K<sub>2</sub>PaSe<sub>3</sub> (C2/m, no. 12), T = 600 K by r2SCAN+rVV10 -> median mean free path (MFP) of heat-conducting phonons 11 nm, median group velocity v<sub>g</sub> of the heat carriers 1.7 km/s, median lifetime of the phonons responsible for heat conduction 6.2 ps
Ni<sub>1−x</sub>Ir<sub>x</sub> (x = 0.254) (Fm-3m, no. 225), substitutionally disordered alloy by DFT-r2SCAN -> formation energy from the elements 0.0 eV/atom
La2RuAu (P4/mmm) by DFT-r2SCAN -> density of states at the Fermi level with spin-orbit coupling 0.67 per eV per atom
LaIr5P2 (Immm) by DFT-r2SCAN -> atomic volume 16 Å³/atom
AgIn2AsS2 (I-4m2), As vacancy, in the growth that favours it most by r2SCAN+rVV10 with HSE06 band edges (remark: further charges may be stable) -> ΔH<sub>f</sub> (E<sub>F</sub> = E<sub>VBM</sub> + E<sub>g</sub>/2) 2.13 eV
As₄CrNb₂V (P2/m) by DFT-r2SCAN -> bulk modulus B 120 GPa
C<sub>8</sub>H<sub>6</sub>F<sub>3</sub>IO<sub>6</sub>S (P-1, no. 2) by r2SCAN+rVV10 -> I NQCC (absolute value) 2315 MHz, max. NQR freq. (I) 644 MHz
MgVIr2 (P4/mmm) by DFT-r2SCAN -> Im ε<sub>inter</sub> at ħω = 0.5 eV 22, Im ε<sub>inter</sub> at ħω = 0.75 eV 21, Im ε<sub>inter</sub> at ħω = 1 eV 35, Im ε<sub>inter</sub> at ħω = 1.25 eV 26, Im ε<sub>inter</sub> at ħω = 1.5 eV 25, Im ε<sub>inter</sub> at ħω = 2 eV 24
TlCdVBr6 (C2) by r2SCAN+U+rVV10 -> largest spin magnetic moment in an atom-centered sphere 1.86 μB
BaNi<sub>2</sub>Sn<sub>2</sub>O<sub>7</sub> (I4/mmm, no. 139), T = 600 K by r2SCAN+U -> lattice heat conductivity 3.2 W/m·K, lattice thermal conductivity without isotope scattering 3.2 W/m·K, lattice thermal conductivity at a grain size of 100 nm 2.7 W/m·K, phonon thermal diffusivity 0.99 mm²/s, C<sub>V</sub>/V 3.19 MJ/(m³ K), heat-capacity-weighted relative anharmonic linewidth (% of phonon frequency) 5.1
PtH<sub>14</sub>C<sub>10</sub>O<sub>4</sub> (P-1, no. 2) by r2SCAN+rVV10 -> hole effective mass at 4 degrees from the crystallographic a direction 0.94 m_0, effective hole mass at 4 degrees from the direction perpendicular to the a–c plane 9.9 m_0
LiBi<sub>2</sub>NbO<sub>6</sub> (R3, no. 146), ordering with R3 symmetry, 40% of pairs unlike by DFT (LDA) (remark: doubtful: it includes the strain energy of another functional's geometry) -> relative energy vs. the R3 ordering with 71% heteroatomic pairs 76.46 meV/atom
CsAsS<sub>6</sub> (Pmn2<sub>1</sub>, no. 31) by r2SCAN+rVV10 -> bulk modulus B 12 GPa
K<sub>2</sub>MgZnSTe<sub>2</sub> (Cm, no. 8) by TASK -> calculated band-gap energy 3.6 eV
SrMgZn2 (R-3m), (11-20) surface, 6.9 Å film by DFT-HSE06 -> calculated band-gap energy 0.0 eV
WSeS (tungsten sulfoselenide) (P-3m1, no. 164) by r2SCAN+rVV10 -> bulk/shear modulus ratio 1.38, longitudinal acoustic velocity 3.63 km/s, transverse sound velocity 2.20 km/s, average sound velocity 2.43 km/s, T<sub>Debye</sub> 270 K, minimum lattice contribution to the thermal conductivity 0.62 W/m·K
Ca2ErTaO6 (Pc) by DFT-r2SCAN -> D<sub>calc</sub> 6.73 g/cm³, energy relative to the most stable decomposition products 21 meV/atom
As<sub>2</sub>TeSe<sub>2</sub> (R-3m, no. 166) by HSE06+D3 -> calculated minimum direct band gap 0.41 eV, calculated E<sub>gap</sub> with SO coupling 0.35 eV, D<sub>calc</sub> 6.30 g/cm³, energy relative to the most stable decomposition products 64 meV/atom [experiment: As2TeSe2 (amorphous): optical gap 1.01 eV (optical absorption edge)]
CaAs2O6 (P-31m), no spin by r2SCAN+U -> formation energy from the elements -2.0 eV/atom
W3BC (Cmcm) by DFT-r2SCAN -> density of states at the Fermi level with spin-orbit coupling 0.38 per eV per atom, atomisation energy per atom including spin-orbit effects 7.44 eV/atom
Ca<sub>2</sub>GeO<sub>4</sub> (calcium orthogermanate) (Pnma, no. 62) by DFT-r2SCAN -> electronic band gap at 300 K from the r2SCAN meta-GGA 3.58 eV
NaLiZnP<sub>2</sub>O<sub>7</sub> (C222<sub>1</sub>, no. 20) by DFT-HSE06 -> calculated band-gap energy 6.4 eV
RhSbSe<sub>3</sub> (Pnma, no. 62) by DFT-r2SCAN -> elastic shear modulus 26.9 GPa, Young's modulus 67.3 GPa, Poisson ratio (ν) 0.25, D<sub>calc</sub> 6.63 g/cm³, bulk modulus under hydrostatic loading 42.6 GPa, universal anisotropy index (5G_V/G<sub>R</sub> + K<sub>V</sub>/K<sub>R</sub> − 6) 0.88
AgNCO (P21/m), at 4.5 GPa by evGW@r2SCAN -> calculated E<sub>g</sub>^dir 5.783 eV
MnRhBi<sub>3</sub> (Cmmm, no. 65) by r2SCAN+rVV10 -> interlayer sliding barrier 4.22 meV/Å^2, barrier height for layer gliding (at the higher-barrier gap where there are two) 4.22 meV/Å^2
W2Ta3 (C2/m) by SevenNet-0 (machine-learned potential) -> softest optical mode frequency at q = 0 (negative if unstable) 60.09 1/cm
LaAgNb<sub>2</sub>O<sub>7</sub> (I-4m2, no. 119) by DFT-r2SCAN -> number of electrons in occupied 4d states per Ag atom 9.9, centre of gravity of the occupied Ag 4d states with respect to the top of the valence band -0.99 eV, number of electrons in occupied 5d states per La atom 1.1, centre of gravity of the occupied La 5d states with respect to the top of the valence band -3.34 eV, number of electrons in occupied 4f states per La atom 0.2, centre of gravity of the occupied La 4f states with respect to the top of the valence band -2.23 eV
Ba<sub>4</sub>P<sub>2</sub>O (110) surface (Cmce, no. 64) by DFT-r2SCAN -> surface formation energy 0.6 J/m^2
AgMnTe<sub>2</sub> (P2<sub>1</sub>/m, no. 11) by DFT-HSE06 -> calculated E<sub>g</sub> (one spin channel) 1.55 eV
Mn<sub>2</sub>O<sub>3</sub>F (Amm2, no. 38), T = 300 K by r2SCAN+U -> lattice heat conductivity 25 W/m·K, lattice thermal conductivity without isotope scattering 25 W/m·K, lattice thermal conductivity at a grain size of 100 nm 16 W/m·K, phonon thermal diffusivity 8.5 mm²/s, C<sub>V</sub>/V 2.97 MJ/(m³ K), heat-capacity-weighted relative anharmonic linewidth (% of phonon frequency) 1.0
SmNiB<sub>4</sub> (211) surface (I4/mmm, no. 139), non-spin-polarized by DFT-r2SCAN -> surface formation energy 2.3 J/m^2
GdMn<sub>2</sub>O<sub>5</sub> (Pbam, no. 55) by DFT-HSE06 -> calculated band-gap energy 3.0 eV